First-principles data

## CuGePS (R3m)
r2SCAN results
formation energy: -0.30 eV atom⁻¹

## K₂LiPO₄ (C2/m, monoclinic)
r2SCAN results
formation energy: -2.48 eV atom⁻¹

## SrCd2Sb2 (P-3m1)
r2SCAN results
formation energy: -0.65 eV atom⁻¹

## Zn2TiO4 (Imma)
PBEsol results
remark: doubtful: two programs disagree under PBEsol
formation energy: -2.18 eV atom⁻¹
measured: Zn2TiO4 (spinel, Fd-3m): formation enthalpy = -1652.1 kJ/mol, or -2.4461 eV/atom (298.15 K)

## LaCoGa₂Bi intermetallic (P4/mmm, tetragonal)
HSE06 results
formation energy: -0.36 eV atom⁻¹

## Sc2Pt2Au (P4/mbm)
r2SCAN results
formation energy: -1.12 eV atom⁻¹

## Rb2Ce2DyS6 (C2/m)
r2SCAN+rVV10 results
formation energy: -2.11 eV atom⁻¹

## Y₂Pt₃Si (yttrium platinum silicide) (R3̄m, rhombohedral)
r2SCAN results
formation energy: -1.19 eV atom⁻¹